DFT results

We ran HSE on RbKTl2BrCl3 (Pm) and found that its mean separation ⟨d⟩ between chlorine and its 6 closest neighbors is 3.278 Å and its mean separation ⟨d⟩ between bromine and its 6 closest neighbors is 3.344 Å.